r2SCAN meta-GGA gives Sn₂Lu (Cmcm) a unit cell volume of 300.2 Å³ and a number of atoms in the cell of 12.
SevenNet-l3i5+D3(BJ) (machine-learned potential) predicts that OsSrCs₂O₆ (Fm-3m) has a unit cell volume of 692.7 Å³, a number of atoms in the cell of 40 and a volume per atom of 17.32 Å³.